Computed values

Formula & Space group & Method & Formation energy per atom [eV/atom] \\
\hline
rock-salt YSe & Fm-3m & r²SCAN & -2.01 \\
Co$_4$VSc$_3$ & P4/mmm, #123 & RPA@r2SCAN & -0.22 \\
FrHCl6 & C2/m & r2SCAN+rVV10 & -0.84 \\
Ga$_2$Rh$_5$Si & Pbam, #55 & r²SCAN & -0.68 \\